{"compound": "AsPTa2", "space_group": "R3m", "method": "MACE-MPA-0 (machine-learned potential)", "unit cell volume (hexagonal axes, 12 atoms) [Å³]": 195.3}
{"compound": "YCrGe3", "space_group": "P63/mmc", "method": "PET-OMat-S (machine-learned potential)", "unit cell volume (10 atoms) [Å³]": 182.5}
{"compound": "HgTe2Zn", "space_group": "P3m1", "method": "SevenNet-l3i5 (machine-learned potential)", "unit cell volume [Å³]": 132.6, "number of atoms in the cell": 4, "volume per atom [Å³]": 33.15}
{"compound": "Cu2LaLuO2Se2", "space_group": "P4mm", "method": "PBEsol", "unit cell volume [Å³]": 131.3, "number of atoms in the cell": 8}
{"compound": "SiSn", "space_group": "Pmna", "method": "PET-OMAD-S (machine-learned potential)", "unit cell volume (8 atoms) [Å³]": 209.4}
{"compound": "Mg3Pb2S4Se", "space_group": "Imm2", "method": "PET-OMat-S (machine-learned potential)", "unit cell volume [Å³]": 569.2, "number of atoms in the cell": 20}
{"compound": "AgAlZn", "space_group": "P-6m2", "method": "AM05", "unit cell volume [Å³]": 47.97, "number of atoms in the cell": 3}
{"compound": "Rb2SrCdP2", "space_group": "P-4m2", "method": "WC", "unit cell volume [Å³]": 182.0, "number of atoms in the cell": 6}